Simulation summary

Calculations on Ni<sub>5</sub>GeO<sub>4</sub>(BO<sub>3</sub>)<sub>2</sub> in #26 with r²SCAN+U yield a volume of the unit cell (36 atoms) of 334.4 Å³. With BEEF-vdW, we obtain for LaPbO in P4/nmm a unit cell volume (6 atoms) of 150.4 Å³. With HSEsol, we obtain for CuHgMn<sub>2</sub>O<sub>6</sub> in #12 a volume of the unit cell (20 atoms) of 279.8 Å³. Calculations on YLa<sub>2</sub>Ga<sub>3</sub> in #123 with DFT-LDA yield a cell volume of 143.4 Å³ and a number of formula units Z of 1. Calculations on Li3As in P63/mmc with PET-OMat-S (machine-learned potential) yield a unit-cell volume of 128.6 Å³ and a number of formula units Z of 2. Calculations on Ru<sub>4</sub>NiPt<sub>3</sub>P<sub>4</sub> in #215 with BEEF-vdW yield a cell volume V (12 atoms) of 173.4 Å³. With DFT (PBEsol), we obtain for MgZnO<sub>2</sub> in #227 a unit cell volume of 610.7 Å³, a number of formula units Z of 16 and a volume per atom of 9.542 Å³. Calculations on Ba<sub>2</sub>Se<sub>3</sub> in #12 with r²SCAN+rVV10 yield a conventional cell volume of 336.1 Å³ and a number of formula units Z of 2.